BaYCuSe₃ (space group Cmcm) (gap: HSE06, wavelength: 589, thickness: 500) was studied in r2SCAN+rVV10 with independent particles and HSE06's gap, at long wavelengths, where its long-wavelength refractive index (IPA) equals 2.55 and its zero-frequency birefringence at the independent-particle level equals 0.074.